Calculated properties

- Hg2Ir2O7 (space group Fd-3m): r²SCAN bulk modulus 192 GPa
- Ti3Ir2Cu (space group Cmmm, no. 65): r²SCAN bulk modulus 211 GPa
- NaLiBi2 (space group P4/mmm, no. 123): r²SCAN bulk modulus 35 GPa
- Ta3Co5 (space group Cmcm, no. 63): r²SCAN bulk modulus 209 GPa
- KH2PO4 (space group P-1, no. 2): r²SCAN bulk modulus 29 GPa [experiment: KH2PO4 (tetragonal, I-42d): bulk modulus = 26.7 GPa (single crystal, 293 K, Reuss value from single-crystal elastic constants)]
- Fe2Pd3 (space group I4/mmm, no. 139): r²SCAN bulk modulus 178 GPa
- Ba3(BO3)(PO4) (space group P6_3mc, no. 186): r²SCAN bulk modulus 69 GPa
- Zr2AuC (space group Cmcm, no. 63): r²SCAN bulk modulus 165 GPa
- Mo5PtAl2 (space group P-4m2, no. 115): SevenNet-0 (machine-learned potential) bulk modulus 253 GPa
- Eu2Au4ZnGaIn2 (space group C222, no. 21): r²SCAN bulk modulus 75 GPa
- Sc4Rh2CuZn (space group R-3m, no. 166): r²SCAN bulk modulus 116 GPa
- EuEr2S4 (space group Pnma): r²SCAN bulk modulus 66 GPa